Simulation summary

Formula & Space group & Functional & Mean separation ⟨d⟩ between aluminum and its 4 closest neighbors [angstrom] \\
\hline
Al2PSb & Cm & HSE06 hybrid DFT & 2.522 \\